Calculated properties

compound; symmetry; system; method; result
6H-SiC; P63mc; at 600 K; DFT (r2SCAN); "phonon thermal conductivity (κph) 140 W m⁻¹ K⁻¹; isotopically pure lattice thermal conductivity 150 W m⁻¹ K⁻¹; lattice thermal conductivity at a grain size of 100 nm 60 W m⁻¹ K⁻¹; phonon thermal diffusivity Dph 42 mm²/s; volumetric specific heat at constant volume 3.33 MJ/(m³ K); specific-heat-weighted anharmonic phonon linewidth in percent of frequency 0.36"
Cu₂BeSiTe₄; I-42m; T = 300 K; r2SCAN+rVV10; "κ_lat (a axis) 16 W m⁻¹ K⁻¹; κL,b 16 W m⁻¹ K⁻¹; lattice thermal conductivity along [001] 12 W m⁻¹ K⁻¹"